Calculated properties

LaPt2Si2 [P4/nmm], (100) surface | DFT (r2SCAN) | vacuum work function: 3.98 eV
cubic Y3GaN [Pm-3m, cubic], (110) surface plane, terminated by half a plane of Y over YGaN | DFT (r2SCAN) | vacuum work function: 2.69 eV
Fe2PdAl2B2 [Cmmm], (100) surface, 5.8 Å film | HISS (remark: doubtful) | vacuum work function: 4.29 eV
Mn2Al3 [P4132], (110) surface, ending in Al over 2 Al | DFT (r2SCAN) | vacuum work function: 4.24 eV